DFT results

| Compound | Space group | Method | m*_h,a [mₑ] | Effective mass of holes in the b direction [mₑ] | out-of-plane hole effective mass (⊥ ab) [mₑ] |
|---|---|---|---|---|---|
| CaSn2GeTe4 | P2/m | r2SCAN+rVV10 | 0.31 | 0.37 | 0.41 |